Computed values

V3GeN [Cmcm, No. 63], +2.4% biaxial strain in the (001) plane by DFT-r2SCAN -> longest V–X distance (X = first-shell neighbor) 2.039 angstrom, perpendicular strain ε_⊥ along the (001) normal -1.948 %